{"formula": "orthorhombic CuRhGeS4", "sg": "Imma", "case": "at a temperature of 600 K", "xc": "r2SCAN", "median mean free path of heat-carrying phonons [nm]": 64, "median vg of heat-carrying phonons [km/s]": 3.2, "thermal-conductivity-weighted median phonon lifetime [ps]": 17}
{"formula": "FeIn2O4", "sg": "I41/amd", "case": "at 300 K", "xc": "r2SCAN+U", "median mean free path of heat-carrying phonons [nm]": 110, "median vg of heat-carrying phonons [km/s]": 3.0, "thermal-conductivity-weighted median phonon lifetime [ps]": 29}
{"formula": "Ba4HfO6", "sg": "R-3c", "case": "at 600 K", "xc": "r2SCAN", "median mean free path of heat-carrying phonons [nm]": 6.8, "median vg of heat-carrying phonons [km/s]": 2.1, "thermal-conductivity-weighted median phonon lifetime [ps]": 3.1}
{"formula": "trigonal Li2SiF6", "sg": "P321", "case": "at a temperature of 300 K", "xc": "r2SCAN", "median mean free path of heat-carrying phonons [nm]": 14, "median vg of heat-carrying phonons [km/s]": 3.0, "thermal-conductivity-weighted median phonon lifetime [ps]": 4.5}
{"formula": "orthorhombic MgV4O10", "sg": "Amm2", "case": "at a temperature of 300 K", "xc": "r2SCAN+U", "median mean free path of heat-carrying phonons [nm]": 7.7, "median vg of heat-carrying phonons [km/s]": 3.1, "thermal-conductivity-weighted median phonon lifetime [ps]": 3.0}
{"formula": "BiMn2O5", "sg": "Pbam", "case": "at 600 K", "xc": "r2SCAN+U", "median mean free path of heat-carrying phonons [nm]": 18, "median vg of heat-carrying phonons [km/s]": 2.5, "thermal-conductivity-weighted median phonon lifetime [ps]": 7.5}
{"formula": "tetragonal ordered Hf0.5Zr0.5GeO4", "sg": "I-4m2", "case": "at a temperature of 300 K", "xc": "r2SCAN", "median mean free path of heat-carrying phonons [nm]": 44, "median vg of heat-carrying phonons [km/s]": 3.4, "thermal-conductivity-weighted median phonon lifetime [ps]": 11}
{"formula": "SrMoSbO6", "sg": "P-31c", "case": "at 600 K", "xc": "r2SCAN+U", "median mean free path of heat-carrying phonons [nm]": 7.4, "median vg of heat-carrying phonons [km/s]": 2.8, "thermal-conductivity-weighted median phonon lifetime [ps]": 2.7}
{"formula": "Ca8Bi3Sb3", "sg": "C2", "case": "at 300 K", "xc": "r2SCAN+rVV10", "median mean free path of heat-carrying phonons [nm]": 21, "median vg of heat-carrying phonons [km/s]": 1.8, "thermal-conductivity-weighted median phonon lifetime [ps]": 9.5}
{"formula": "monoclinic Ca2MnTaO6", "sg": "P21/m", "case": "at a temperature of 600 K", "xc": "r2SCAN+U", "median mean free path of heat-carrying phonons [nm]": 9.9, "median vg of heat-carrying phonons [km/s]": 3.2, "thermal-conductivity-weighted median phonon lifetime [ps]": 2.9}
{"formula": "Sr2CuTe2F2", "sg": "P-4m2", "case": "at 300 K", "xc": "r2SCAN", "median mean free path of heat-carrying phonons [nm]": 18, "median vg of heat-carrying phonons [km/s]": 2.0, "thermal-conductivity-weighted median phonon lifetime [ps]": 8.7}
{"formula": "rhombohedral CuFe2Rh3S8", "sg": "R3m", "case": "at a temperature of 600 K", "xc": "r2SCAN", "median mean free path of heat-carrying phonons [nm]": 58, "median vg of heat-carrying phonons [km/s]": 2.9, "thermal-conductivity-weighted median phonon lifetime [ps]": 15}
{"formula": "rhombohedral Ba3UVS6", "sg": "R-3c", "case": "at a temperature of 300 K", "xc": "r2SCAN+rVV10", "median mean free path of heat-carrying phonons [nm]": 41, "median vg of heat-carrying phonons [km/s]": 2.4, "thermal-conductivity-weighted median phonon lifetime [ps]": 14}
{"formula": "alpha-Li3BO3", "case": "at a temperature of 600 K", "xc": "r2SCAN", "median mean free path of heat-carrying phonons [nm]": 12, "median vg of heat-carrying phonons [km/s]": 4.1, "thermal-conductivity-weighted median phonon lifetime [ps]": 2.6}
{"formula": "NaTiF4", "sg": "Pbcn", "case": "at 300 K", "xc": "r2SCAN+U", "median mean free path of heat-carrying phonons [nm]": 6.7, "median vg of heat-carrying phonons [km/s]": 2.7, "thermal-conductivity-weighted median phonon lifetime [ps]": 2.9}
{"formula": "Sr2PtH6", "sg": "Cmce", "case": "at 300 K", "xc": "r2SCAN", "median mean free path of heat-carrying phonons [nm]": 9.5, "median vg of heat-carrying phonons [km/s]": 1.9, "thermal-conductivity-weighted median phonon lifetime [ps]": 5.8}
{"formula": "Li2ThP2", "sg": "P-3m1", "case": "at 300 K", "xc": "r2SCAN", "median mean free path of heat-carrying phonons [nm]": 60, "median vg of heat-carrying phonons [km/s]": 2.6, "thermal-conductivity-weighted median phonon lifetime [ps]": 20}
{"formula": "tetragonal Bi2NiO6", "sg": "P42/mnm", "case": "at a temperature of 300 K", "xc": "r2SCAN+U", "median mean free path of heat-carrying phonons [nm]": 53, "median vg of heat-carrying phonons [km/s]": 2.7, "thermal-conductivity-weighted median phonon lifetime [ps]": 17}
{"formula": "Hg3BeTe4", "sg": "I-42m", "case": "at 300 K", "xc": "r2SCAN+rVV10", "median mean free path of heat-carrying phonons [nm]": 45, "median vg of heat-carrying phonons [km/s]": 1.3, "thermal-conductivity-weighted median phonon lifetime [ps]": 29}
{"formula": "orthorhombic CaPt3O6", "sg": "Cmmm", "case": "at a temperature of 600 K", "xc": "r2SCAN", "median mean free path of heat-carrying phonons [nm]": 68, "median vg of heat-carrying phonons [km/s]": 2.9, "thermal-conductivity-weighted median phonon lifetime [ps]": 18}
{"formula": "monoclinic YTiO3F", "sg": "C2/m", "case": "at a temperature of 300 K", "xc": "r2SCAN", "median mean free path of heat-carrying phonons [nm]": 23, "median vg of heat-carrying phonons [km/s]": 2.8, "thermal-conductivity-weighted median phonon lifetime [ps]": 6.1}
{"formula": "orthorhombic InVO4", "sg": "Pnc2", "case": "at a temperature of 300 K", "xc": "r2SCAN", "median mean free path of heat-carrying phonons [nm]": 23, "median vg of heat-carrying phonons [km/s]": 3.1, "thermal-conductivity-weighted median phonon lifetime [ps]": 6.5}
{"formula": "orthorhombic K2ZnSi2O6", "sg": "C2221", "case": "at a temperature of 600 K", "xc": "r2SCAN", "median mean free path of heat-carrying phonons [nm]": 1.4, "median vg of heat-carrying phonons [km/s]": 2.2, "thermal-conductivity-weighted median phonon lifetime [ps]": 0.89}
{"formula": "tetragonal Ba3Fe2O6", "sg": "I4/mmm", "case": "at a temperature of 300 K", "xc": "r2SCAN+U", "median mean free path of heat-carrying phonons [nm]": 40, "median vg of heat-carrying phonons [km/s]": 2.8, "thermal-conductivity-weighted median phonon lifetime [ps]": 11}